Task: estimate the r2SCAN+rVV10 with HSE06 band edges result for Fm-3m Ba2MgWO6(100) on Cmc21 SrBi2Ta2O9(100).
Answer: valence-band edge of Ba$_{2}$MgWO$_{6}$ above that of SrBi$_{2}$Ta$_{2}$O$_{9}$ -0.0556 eV and conduction-band edge of Ba$_{2}$MgWO$_{6}$ above that of SrBi$_{2}$Ta$_{2}$O$_{9}$ 0.498 eV

Q: What does r2SCAN+rVV10 give for Rb$_{2}$LiNbS$_{4}$ (No. 70)?
A: The electron band mass is 1.70 m_e.

Task: estimate the GGA-PBEsol result for SnGeC4 (P-3m1).
Answer: formation energy 0.62 eV per atom

Q: What does r2SCAN+rVV10 with HSE06 band edges give for a substitutional tin impurity at the bismuth site in Ba$_{2}$BiInS$_{5}$ (No. 36) (in the growth that favours it most) (remark: further charges may be stable)?
A: The defect formation energy ΔH$_{D}$,q (q = +1, E$_{F}$ = E$_{V}$) is -0.91 eV, the defect formation energy ΔH$_{D}$,q (q = 0, E$_{F}$ = E$_{V}$) is 0.49 eV and the defect formation energy ΔH$_{D}$,q (q = -1, E$_{F}$ = E$_{V}$) is 1.77 eV.